Simulation summary

When the indium gallium selenide In<sub>10</sub>Ga<sub>4</sub>Se<sub>21</sub> (P31c, trigonal) is calculated with r²SCAN+rVV10, the volume per atom is 27.2 Å^3/atom.